Calculated properties

Sc2P3N7 [P-42_1m, tetragonal] | r2SCAN | E_hull: 0.0 meV per atom | cohesion energy: 5.53 eV per atom | density: 3.74 g/cm^3
K2Ag2MgBr6 [C2/m, monoclinic] | r²SCAN+rVV10 | E_hull: 80 meV per atom | cohesion energy: 2.99 eV per atom | density: 4.02 g/cm^3
Na2GdCl5 [Pnma, orthorhombic] | r2SCAN | E_hull: 8 meV per atom | cohesion energy: 3.93 eV per atom | density: 3.33 g/cm^3
InGaSe3 [Cc] | r²SCAN+rVV10 | E_hull: 17 meV per atom | cohesion energy: 3.43 eV per atom | density: 5.23 g/cm^3
BaEu2(PO4)2 [R-3m, rhombohedral] | r2SCAN | E_hull: 23 meV per atom | cohesion energy: 5.86 eV per atom | density: 6.07 g/cm^3
Ag2GaCrF8 [Cmmm, orthorhombic] | r²SCAN+U | E_hull: 64 meV per atom | density: 4.80 g/cm^3
double perovskite Sr2LuReO6 | r2SCAN | E_hull: 4 meV per atom | cohesion energy: 6.17 eV per atom | density: 7.77 g/cm^3 | energy of formation including the spin-orbit interaction: -2.911 eV per atom
CsTe3Se [P-1, triclinic] | r²SCAN+rVV10 | E_hull: 46 meV per atom | cohesion energy: 2.67 eV per atom | density: 5.06 g/cm^3 | energy of formation including the spin-orbit interaction: -0.474 eV per atom
PtSiP [P21] | r2SCAN | E_hull: 43 meV per atom | cohesion energy: 5.18 eV per atom | density: 8.70 g/cm^3 | energy of formation including the spin-orbit interaction: -0.601 eV per atom
NaAgPb2Br6 [R3, rhombohedral] | r²SCAN+rVV10 | E_hull: 36 meV per atom | cohesion energy: 2.98 eV per atom | density: 5.35 g/cm^3 | energy of formation including the spin-orbit interaction: -0.986 eV per atom
Ac2B4O9 [P-1, triclinic] | r2SCAN | E_hull: 27 meV per atom | cohesion energy: 6.92 eV per atom | density: 6.43 g/cm^3 | energy of formation including the spin-orbit interaction: -3.093 eV per atom
Sr6AsP2 [Pnnm, orthorhombic] | r²SCAN+rVV10 | E_hull: 75 meV per atom | cohesion energy: 3.45 eV per atom | density: 3.10 g/cm^3
MgCoTeO6 [P312, trigonal] | r²SCAN+U | E_hull: 48 meV per atom | density: 5.36 g/cm^3 | energy of formation including the spin-orbit interaction: -1.532 eV per atom
Cd3IO6 [R-3, rhombohedral] | r2SCAN | E_hull: 19 meV per atom | cohesion energy: 3.07 eV per atom | density: 6.58 g/cm^3 | energy of formation including the spin-orbit interaction: -0.908 eV per atom
Sr2LaBiO6 [R-3, rhombohedral] | r2SCAN | E_hull: 20 meV per atom | cohesion energy: 5.26 eV per atom | density: 6.36 g/cm^3 | energy of formation including the spin-orbit interaction: -2.529 eV per atom
Fr2LaInCl6 [Fm-3m, cubic] | r²SCAN+rVV10 | E_hull: 78 meV per atom | density: 3.99 g/cm^3 | energy of formation including the spin-orbit interaction: -2.216 eV per atom
AcHS [P6_3/mmc, hexagonal] | r2SCAN | E_hull: 0.0 meV per atom | cohesion energy: 4.78 eV per atom | density: 7.08 g/cm^3 | energy of formation including the spin-orbit interaction: -1.839 eV per atom
Ba2FeOsO6 [R-3m] | r²SCAN+U | E_hull: 7 meV per atom | density: 7.49 g/cm^3 | energy of formation including the spin-orbit interaction: -2.272 eV per atom
Cs2TiS3 [Cmcm, orthorhombic] | r²SCAN+rVV10 | E_hull: 0.0 meV per atom | cohesion energy: 4.28 eV per atom | density: 3.70 g/cm^3
RbCaUCl6 [P-31c, trigonal] | r²SCAN+U | E_hull: 34 meV per atom | density: 3.02 g/cm^3
K2Np3VO12 [C2/m, monoclinic] | r2SCAN | E_hull: 104 meV per atom | cohesion energy: 5.77 eV per atom | density: 5.58 g/cm^3 | energy of formation including the spin-orbit interaction: -2.843 eV per atom
Rb2Ag2BaCl6 [C2/m, monoclinic] | r²SCAN+rVV10 | E_hull: 98 meV per atom | cohesion energy: 3.45 eV per atom | density: 3.45 g/cm^3
Cs2ClF [R-3m, rhombohedral] | r²SCAN+rVV10 | E_hull: 43 meV per atom | cohesion energy: 3.53 eV per atom | density: 4.05 g/cm^3
Rb2MnVS4 [Fddd, orthorhombic] | r²SCAN+rVV10 | E_hull: 45 meV per atom | cohesion energy: 4.09 eV per atom | density: 3.09 g/cm^3